First-principles data

r²SCAN gives monoclinic NiSSb [P21/c] an avg. Bader vol. (Ni) of 11.9 Å³, an avg. Bader vol. (Sb) of 22.3 Å³ and an avg. Bader vol. (S) of 20.0 Å³. r2SCAN+U predicts that AgCu3F9 [P21] has an avg. Bader vol. (Ag) of 14.3 Å³, an avg. Bader vol. (Cu) of 8.3 Å³ and an avg. Bader vol. (F) of 12.8 Å³. r2SCAN+rVV10 gives Sr6AsS4 [Cmcm] an avg. Bader vol. (Sr) of 20.7 Å³, an avg. Bader vol. (As) of 49.5 Å³ and an avg. Bader vol. (S) of 35.8 Å³. r²SCAN predicts that hexagonal AuIrRhZn3Zr3 [P-6] has an avg. Bader vol. (Zr) of 13.9 Å³, an avg. Bader vol. (Rh) of 22.3 Å³, an avg. Bader vol. (Ir) of 24.2 Å³, an avg. Bader vol. (Au) of 22.9 Å³ and an avg. Bader vol. (Zn) of 14.7 Å³. r²SCAN gives Mg6Pt [Cmcm] an avg. Bader vol. (Mg) of 11.0 Å³ and an avg. Bader vol. (Pt) of 63.1 Å³. r²SCAN gives hexagonal B2Co3U [P6/mmm] an avg. Bader vol. (U) of 17.2 Å³, an avg. Bader vol. (Co) of 10.2 Å³ and an avg. Bader vol. (B) of 8.0 Å³. r²SCAN predicts that tetragonal CsCuK2O2 [I4/mmm] has an avg. Bader vol. (Cs) of 36.0 Å³, an avg. Bader vol. (K) of 19.4 Å³, an avg. Bader vol. (Cu) of 23.9 Å³ and an avg. Bader vol. (O) of 17.9 Å³. r²SCAN predicts that tetragonal Al2Cr12Se24Zn3 [I-4m2] has an avg. Bader vol. (Zn) of 14.9 Å³, an avg. Bader vol. (Al) of 6.8 Å³, an avg. Bader vol. (Cr) of 10.7 Å³ and an avg. Bader vol. (Se) of 28.6 Å³.